Calculations on TiAg (P4/mmm) with PBEsol+DMFT yield a γel of 8.904 mJ/(mol K²). With PBEsol+DMFT, we obtain for VN2S6 (R3) (biaxially strained by +0.75% in the (0001) plane) a γel of 12.789 mJ/(mol K²). Calculations on TaCrAlC (P-6m2) with PBEsol+DMFT yield a γel of 9.124 mJ/(mol K²). Calculations on Ti2MoSn (Cmcm) with r²SCAN yield an energy above the ground-state hull of 0.0 meV per atom, a cohesive energy of 4.94 eV/atom, an electronic density of states at the Fermi level N(EF) of 0.34 per eV per atom, an unrenormalised electronic heat capacity coefficient of 3.20 mJ/(mol K²), a crystal density of 7.52 g/cm^3 and a ΔHf (incl. SOC) of -0.371 eV/atom. With r²SCAN, we obtain for MgAg2Zn (P4/mmm) an energy above the ground-state hull of 21 meV per atom, a cohesive energy of 2.35 eV/atom, an electronic density of states at the Fermi level N(EF) of 0.26 per eV per atom, an unrenormalised electronic heat capacity coefficient of 2.40 mJ/(mol K²) and a crystal density of 7.61 g/cm^3. Calculations on Hf2ZrN4 (Cmcm) with r²SCAN, harmonic, at constant volume yield a Cv (r2SCAN, harmonic, T = 298 K) of 132.3 J/(mol K). With r²SCAN, we obtain for TaNi6Ga (P4/mmm) an energy above the ground-state hull of 0.0 meV per atom, a cohesive energy of 5.18 eV/atom, an electronic density of states at the Fermi level N(EF) of 0.16 per eV per atom, an unrenormalised electronic heat capacity coefficient of 3.04 mJ/(mol K²), a crystal density of 10.87 g/cm^3 and a ΔHf (incl. SOC) of -0.345 eV/atom. With r²SCAN, we obtain for Li4MgPt2Zn (P-4m2) an energy above the ground-state hull of 5 meV per atom, a cohesive energy of 3.16 eV/atom, an electronic density of states at the Fermi level N(EF) of 0.27 per eV per atom, an unrenormalised electronic heat capacity coefficient of 5.04 mJ/(mol K²), a crystal density of 7.34 g/cm^3 and a ΔHf (incl. SOC) of -0.532 eV/atom.